Computed values

[r2SCAN] Ca₃Pd₈Au in R3m, rhombohedral: ω_p = 3.68 eV, RMS Fermi velocity = 3.98 ×10⁵ m/s, ρλ = 15.3 ×10⁻¹⁶ Ω m², smallest intraband plasma frequency = 3.33 eV, plasma frequency along the direction where it is highest = 3.84 eV, product of resistivity and electron mean free path along the most favourable axis = 14.4 ×10⁻¹⁶ Ω m²
[r2SCAN] HfCo6Ga5 in Cmmm: ω_p = 3.78 eV, RMS Fermi velocity = 4.92 ×10⁵ m/s, ρλ = 17.5 ×10⁻¹⁶ Ω m², smallest intraband plasma frequency = 2.13 eV, plasma frequency along the direction where it is highest = 4.57 eV, product of resistivity and electron mean free path along the most favourable axis = 12.0 ×10⁻¹⁶ Ω m²
[r2SCAN] CaCu₄Si₂ in Cmmm, orthorhombic: ω_p = 6.43 eV, RMS Fermi velocity = 8.50 ×10⁵ m/s, ρλ = 10.4 ×10⁻¹⁶ Ω m², smallest intraband plasma frequency = 6.20 eV, plasma frequency along the direction where it is highest = 6.73 eV, product of resistivity and electron mean free path along the most favourable axis = 9.94 ×10⁻¹⁶ Ω m²
[r2SCAN] Sr₄Ag₂Ga in R-3m, rhombohedral: ω_p = 2.66 eV, RMS Fermi velocity = 3.89 ×10⁵ m/s, ρλ = 29.9 ×10⁻¹⁶ Ω m², smallest intraband plasma frequency = 2.63 eV, plasma frequency along the direction where it is highest = 2.67 eV, product of resistivity and electron mean free path along the most favourable axis = 28.8 ×10⁻¹⁶ Ω m²
[r2SCAN] Ca₇Ge₆ in Pnma, orthorhombic: ω_p = 1.28 eV, RMS Fermi velocity = 1.99 ×10⁵ m/s, ρλ = 64.2 ×10⁻¹⁶ Ω m², smallest intraband plasma frequency = 0.99 eV, plasma frequency along the direction where it is highest = 1.55 eV, product of resistivity and electron mean free path along the most favourable axis = 43.6 ×10⁻¹⁶ Ω m²
[r2SCAN] CaPd3Bi3 in C2/m: ω_p = 2.94 eV, RMS Fermi velocity = 4.67 ×10⁵ m/s, ρλ = 28.8 ×10⁻¹⁶ Ω m², smallest intraband plasma frequency = 2.60 eV, plasma frequency along the direction where it is highest = 3.22 eV, product of resistivity and electron mean free path along the most favourable axis = 24.9 ×10⁻¹⁶ Ω m²
[r2SCAN] ScNiSn₂ in Cmcm, orthorhombic: ω_p = 3.71 eV, RMS Fermi velocity = 5.16 ×10⁵ m/s, ρλ = 19.6 ×10⁻¹⁶ Ω m², smallest intraband plasma frequency = 2.86 eV, plasma frequency along the direction where it is highest = 4.13 eV, product of resistivity and electron mean free path along the most favourable axis = 15.8 ×10⁻¹⁶ Ω m²
[r2SCAN] CaCo₂GeAs in I4mm, tetragonal: ω_p = 3.08 eV, RMS Fermi velocity = 3.49 ×10⁵ m/s, ρλ = 19.2 ×10⁻¹⁶ Ω m², smallest intraband plasma frequency = 2.95 eV, plasma frequency along the direction where it is highest = 3.32 eV, product of resistivity and electron mean free path along the most favourable axis = 18.2 ×10⁻¹⁶ Ω m²
[r²SCAN+rVV10] Ag₃PuCl₈ in C2/m, monoclinic: ω_p = 0.73 eV, RMS Fermi velocity = 0.95 ×10⁵ m/s, ρλ = 95.8 ×10⁻¹⁶ Ω m², smallest intraband plasma frequency = 0.47 eV, plasma frequency along the direction where it is highest = 0.90 eV, product of resistivity and electron mean free path along the most favourable axis = 63.8 ×10⁻¹⁶ Ω m²
[r2SCAN] Zr₃IrCu₂ in Cmmm, orthorhombic: ω_p = 4.01 eV, RMS Fermi velocity = 3.59 ×10⁵ m/s, ρλ = 12.3 ×10⁻¹⁶ Ω m², smallest intraband plasma frequency = 3.02 eV, plasma frequency along the direction where it is highest = 4.63 eV, product of resistivity and electron mean free path along the most favourable axis = 9.76 ×10⁻¹⁶ Ω m²
[r2SCAN] CuNi₄InSe₈ in F-43m, cubic: ω_p = 2.52 eV, RMS Fermi velocity = 3.70 ×10⁵ m/s, ρλ = 29.9 ×10⁻¹⁶ Ω m², transport spin polarization = 100 %
[r2SCAN] Ta2NiPd6 in P42/mnm: ω_p = 3.15 eV, RMS Fermi velocity = 3.42 ×10⁵ m/s, ρλ = 17.7 ×10⁻¹⁶ Ω m², smallest intraband plasma frequency = 3.04 eV, plasma frequency along the direction where it is highest = 3.35 eV, product of resistivity and electron mean free path along the most favourable axis = 15.5 ×10⁻¹⁶ Ω m²